Crystal  Symmetry  Case  Functional  Remark  Result
interface between Ru and 4H-SiC (0001)  -  -  r2SCAN with HSE06 band edges  this method failed its lab check  φBn 2.06 eV; φBp 1.07 eV
tetragonal YPd2Si2  No. 139  point defect Pt_{Pd}, 25% Pt  TASK  -  near-Fermi-level density of states (DOS, window half-width ≈ 0.4 eV) 0.430 states/eV per atom
interface between Cr and 3C-SiC (001)  -  -  r2SCAN  -  γ_int 2.24 J/m²
LaRhC2  P41  neutral La vacancy, 32-atom cell, from the pure elements  r2SCAN  -  E_f 5.54 eV
cubic perovskite RbPbCl3  No. 221  -  r2SCAN with spin–orbit coupling  -  Seebeck coefficient S (undoped, DOS scattering, 600 K) 172 uV/K; Seebeck coefficient S (undoped, DOS scattering, 900 K) 126 uV/K
trigonal Sc2Se3  No. 163  -  r2SCAN  -  energy spacing of the two uppermost valence bands 0.00 eV
Gd2Y2O4TeF2  R-3m  -  r2SCAN  -  enthalpy of formation -3.69 eV atom⁻¹
tetragonal FeCo4Ga3  No. 123  neutral point defect V_{Fe}, Fe-rich  r2SCAN  ends as Co on Fe's site beside a vacancy of Co  formation energy without structural relaxation 3.13 eV; change in net magnetic moment 1.8 Bohr magnetons